{"compound": "selenium(IV) oxide (SeO2)", "space_group": "No. 26", "system": "+1.5% (100) biaxial strain", "method": "HSE06+D3", "remark": "doubtful: two programs disagree under rev-vdW-DF2", "shortest O–neighbor distance in the first coordination shell [angstrom]": 1.616}